Pd4Mo (space group R-3m) / LAK / cell volume V (hexagonal axes, 15 atoms): 242.1 Å³
ZnBN (space group R-3m, No. 166) / r²SCAN+rVV10 / cell volume V (hexagonal axes, Z = 6): 212.8 Å³
La<sub>3</sub>NiIr<sub>2</sub>Zn<sub>3</sub> (space group P-62m, No. 189) / r2SCAN meta-GGA / unit-cell volume: 184.4 Å³ / number of atoms in the cell: 9
rocksalt CdSe / DFT (PBE) / unit-cell volume: 188.2 Å³ / number of atoms in the cell: 8
CsKPtF<sub>6</sub> (space group F-43m, No. 216) / DFT (PBE) / cell volume: 734.7 Å³ / number of formula units Z: 4
Ru<sub>3</sub>Rh<sub>2</sub>Co<sub>2</sub> (space group R-3m, No. 166) / DFT (PBEsol) / unit cell volume (hexagonal axes): 266.8 Å³ / number of atoms in the cell: 21
CrCoB<sub>2</sub> (space group Pmn2<sub>1</sub>, No. 31) / SevenNet-l3i5 (machine-learned potential) / conventional cell volume: 65.63 Å³ / number of formula units Z: 2
Mg2Zn2TeS3 (space group Cm) / SevenNet-0 (machine-learned potential) / unit cell volume (16 atoms): 381.5 Å³
CuAlTeS (space group I2<sub>1</sub>2<sub>1</sub>2<sub>1</sub>, No. 24) / r²SCAN+rVV10 / conventional cell volume (16 atoms): 357.4 Å³ / volume per atom: 22.34 Å³
PtRh<sub>3</sub> (space group Cmmm, No. 65) / r²SCAN+D3(BJ)-ATM+SOC / conventional cell volume: 112.2 Å³ / number of formula units Z: 2
CdGaAsS (space group R3m, No. 160) / SevenNet-0 (machine-learned potential) / unit cell volume (hexagonal axes, 12 atoms): 298.3 Å³ / volume per atom: 24.86 Å³
SrMg<sub>40</sub>Zn<sub>7</sub>N<sub>32</sub> (space group Imm2, No. 44) / r²SCANh / unit cell volume (160 atoms): 1973 Å³
PaInGe2 (space group P4/mmm) / r2SCAN meta-GGA / volume of the conventional unit cell: 83.96 Å³ / number of atoms in the cell: 4
MnPd<sub>2</sub> (space group Pnma, No. 62) / r2SCAN meta-GGA / unit-cell volume (12 atoms): 178.7 Å³
SrTaB<sub>4</sub> (space group P6/mmm, No. 191) / SOGGA / cell volume: 65.10 Å³ / number of atoms in the cell: 6 / volume per atom: 10.85 Å³
Zn<sub>5</sub>OSe<sub>4</sub> (space group I-4m2, No. 119) / HSE06 hybrid DFT / unit-cell volume: 406.7 Å³ / number of formula units Z: 2
TiVSi2 (space group R-3m) / LAK / cell volume (hexagonal axes, Z = 3): 188.1 Å³
CsSrI3 (space group P4/mmm) / rev-vdW-DF2 / unit cell volume (Z = 1): 234.1 Å³
zincblende NbN / PET-MAD-S 1.6 (machine-learned potential) / volume of the unit cell: 107.5 Å³ / number of atoms in the cell: 8 / volume per atom: 13.43 Å³
FeAsP<sub>3</sub> (space group P2<sub>1</sub>, No. 4) / r²SCAN+rVV10 / unit cell volume (Z = 2): 149.7 Å³
AlZr3N2 (space group P63/mmc) / DFT (PBEsol) / volume of the conventional unit cell: 175.1 Å³ / number of formula units Z: 2
B2 TiOs (space group Pm-3m) / PW91 / unit cell volume: 29.63 Å³ / number of atoms in the cell: 2 / volume per atom: 14.81 Å³
YSeH (space group P6<sub>3</sub>/mmc, No. 194) / DFT-LDA / conventional cell volume (6 atoms): 94.23 Å³
Ta<sub>2</sub>CrN<sub>3</sub> (space group P-6, No. 174) / DFT (PBE) / unit-cell volume: 64.80 Å³ / number of formula units Z: 1
GeS<sub>2</sub> (space group Fdd2, No. 43) / DFT (PBEsol) / unit cell volume: 1980 Å³ / number of atoms in the cell: 72
SiO<sub>2</sub> (space group P2<sub>1</sub>, No. 4) / PET-OMAD-S+D3(BJ) (machine-learned potential) / unit cell volume: 172.3 Å³ / number of atoms in the cell: 12
MgMoO<sub>4</sub> (space group P4/nbm, No. 125) / DFT (PBEsol) / cell volume: 126.9 Å³ / number of atoms in the cell: 12 / volume per atom: 10.57 Å³
Hf2ZrSnO8 (space group Pmmm) / SevenNet-0 (machine-learned potential) / unit cell volume: 154.0 Å³ / number of atoms in the cell: 12 / volume per atom: 12.83 Å³
In<sub>3</sub>GaO<sub>6</sub> (space group R3, No. 146) / DFT-LDA / cell volume V (hexagonal axes): 350.3 Å³ / number of formula units Z: 3
Sb<sub>2</sub>SeSI<sub>2</sub> (space group Pmc2<sub>1</sub>, No. 26) / SevenNet-0+D3(BJ) (machine-learned potential) / conventional cell volume: 361.2 Å³ / number of formula units Z: 2
L12 YAl<sub>3</sub> / r2SCAN meta-GGA / unit cell volume: 76.44 Å³ / number of atoms in the cell: 4 / volume per atom: 19.11 Å³
HfNbIr<sub>6</sub> (space group Fm-3m, No. 225) / r2SCAN meta-GGA / unit cell volume (Z = 4): 482.6 Å³ / volume per atom: 15.08 Å³